DFT results

Compound, Symmetry, Case, Method, Remark, Result
Mg(CH2N5)2·4H2O, P-1, -, r²SCAN + SOC, -, valence spin splitting 0.00 meV; valence spin splitting coefficient α 0.00 eV Å; conduction spin splitting 0.00 meV; conduction spin splitting coefficient α 0.00 eV Å
Pt2VTa, No. 123, -, PET-OMAD-S (machine-learned potential), -, highest zone-centre vibration of the computed cell 250.6 cm⁻¹; energy of mixing from VPt and TaPt in the P4/mmm structure -11.47 meV/atom
TaIrNiAl, R3m, -, N12, -, volume 14.0 Å³ per atom
NpCa2Rb2O6, No. 12, -, DFT-r2SCAN, -, volume 18.2 Å³ per atom
KSF5, No. 9, -, DFT-r2SCAN, -, energy above hull 9 meV/atom; cohesive energy 3.29 eV/atom; density 2.56 g/cm³
TiAg2BaS4, No. 23, -, r²SCAN + SOC, "The undoped crystal's own electrons and holes change the coefficient by 10 μV/K or more up to 10¹⁸ per cm³ at 600 K and up to 10¹⁹ at 900 K, and the second set's often at heavier doping and lower temperature too. Those values hang on the gap, and on giving electrons and holes the same relaxation time. r2SCAN usually makes a gap too narrow. HSE06 gives these bands a gap of 1.25 eV", undoped Seebeck coefficient (300 K) 496 μV/K; undoped Seebeck coefficient (600 K) 316 μV/K; undoped Seebeck coefficient (900 K) 250 μV/K
CuRh4Ge2, No. 166, -, DFT-r2SCAN, -, bulk modulus 210 GPa
In3MnNa3Br8, No. 166, -, r²SCAN+U+rVV10, -, electron density of states mass 0.60 m_e; effective density of conduction states at 300 K 1.2e+19 per cm³; distance to the next conduction band of its spin 0.34 eV; hole mass 0.79 m_e; hole density of states mass 1.3 m_e; effective density of valence states at 300 K 3.9e+19 per cm³
amorphous Si0.63Ca0.37OxNy (N/(N+O) = 0.4), -, -, r²SCAN+rVV10, a learned potential made the glass, Cahill-Pohl minimum thermal conductivity at 300 K 1.2 W/(m K); Cahill-Pohl minimum thermal conductivity at high temperature 1.4 W/(m K); longitudinal speed of sound 6.81 km/s; transverse speed of sound 3.75 km/s
CsCl-type CdCa, -, -, DFT-r2SCAN, -, "electrons per atom (filled shells, Cd 4d) 10; band centre from the Fermi level (filled shells, Cd 4d) -8.92 eV"
AlCoBe4, No. 216, -, DFT-PBEsol, -, bulk modulus 159 GPa
Mg3Cd3S5Te, No. 156, -, DFT-r2SCAN, -, calculated smallest direct gap 0.658 eV
Sc6PdIn2, P-62m, -, DFT-r2SCAN, "metallic, and in good metals electrons carry most of the heat", bulk over shear modulus 1.97; longitudinal sound speed 5.00 km/s; transverse sound speed 2.75 km/s; mean sound speed 3.07 km/s; Debye temperature 322 K; minimum lattice thermal conductivity 0.73 W/(m K)
BaPd2InSn, P4/nmm, -, DFT-r2SCAN, -, mean Bader charge (Ba) 1.29 e; mean Bader charge (Pd) -0.85 e; mean Bader charge (In) 0.22 e; mean Bader charge (Sn) 0.18 e
ordered Ga0.5Al0.5P, No. 115, "Al diffusing interstitially, ion charge: 3, path: the easiest", HSE06 on a learned potential's paths, -, migration barrier 1.28 eV
CsCOF3, P21/c, -, DFT-r2SCAN, -, energy above hull 0.0 meV/atom; cohesive energy 4.45 eV/atom; density 3.32 g/cm³
InMnKF6, No. 163, -, r²SCAN+U, -, Curie temperature 0.44 K; mean field temperature 0.58 K; Curie Weiss temperature 0.58 K; magnon bandwidth 0.083 meV; spin wave stiffness 0.33 meV Å²; exchange stiffness 0.00 pJ/m
HfFeCo4, F-43m, -, PET-OMat-S (machine-learned potential), -, formation energy -0.19 eV per atom
BaGeTeO6, No. 149, -, "r²SCAN, for one domain at 0 K", -, size of the longitudinal piezoelectric coefficient d along c 0.0 pC/N
MgBaH4, No. 63, -, DFT-r2SCAN, -, energy above hull 5 meV/atom; cohesive energy 2.69 eV/atom; density 3.40 g/cm³
Ti2CaO4, No. 63, -, GFN1-xTB (tight binding), -, density of states within about 0.4 eV of the Fermi level 1.324 states/eV per atom
AgYRaS3, No. 12, -, r²SCAN+rVV10, -, electron density of states mass 0.52 m_e; effective density of conduction states at 300 K 9.4e+18 per cm³; distance to the next conduction band 0.53 eV; hole mass 0.79 m_e; hole density of states mass 1.3 m_e; effective density of valence states at 300 K 3.7e+19 per cm³
LiTl3Pa2Se6, C2/m, -, r²SCAN+rVV10, -, nearest neighbours (Pa–Se) 2.71 Å; nearest neighbours (Li–Se) 2.89 Å; nearest neighbours (Tl–Se) 3.16 Å
Ti2DyLaO5S2, No. 65, -, DFT-r2SCAN, without LO-TO splitting, highest zone-center phonon 882 cm⁻¹
Hf2ZnIn, P4/mmm, -, DFT-r2SCAN, -, mean Bader basin volume (Hf) 17.6 Å³; mean Bader basin volume (Zn) 18.8 Å³; mean Bader basin volume (In) 24.1 Å³
WCrN2, No. 8, "substitutional Al on the Cr site, 1 of 8 replaced", DFT-HSE06, -, density of states within about 0.4 eV of the Fermi level 0.160 states/eV per atom; spin polarisation near the Fermi level 8.17 %; net spin moment of the cell 3.17 μB; largest spin moment on one atom 3.013 μB
InPd14Mg, No. 123, -, DFT-r2SCAN, -, interband ε2 (0.5 eV) 86; interband ε2 (0.75 eV) 72; interband ε2 (1 eV) 48; interband ε2 (1.25 eV) 33; interband ε2 (1.5 eV) 26; interband ε2 (2 eV) 18
Zn5Au6Mg, No. 71, -, DFT-r2SCAN, -, permittivity at 633 nm (ε1) -14; permittivity at 633 nm (ε2) 16
AuLa5Ge2, No. 140, -, DFT-r2SCAN, -, nearest neighbours (La–Ge) 3.03 Å; nearest neighbours (La–Au) 3.11 Å
GeIr2Se5, No. 10, -, HSE06 + SOC, -, undoped Seebeck coefficient with scattering by density of states (900 K) -600 μV/K
Bi5Rh5Nb4, No. 82, -, DFT-r2SCAN, -, mean Bader charge (Nb) 1.28 e; mean Bader charge (Rh) -1.04 e; mean Bader charge (Bi) 0.01 e
Cd3Mg2Se2Te3(010) slab, No. 44, 8.9 Å thick layer, DFT-HSE06, -, calculated smallest direct gap 2.370 eV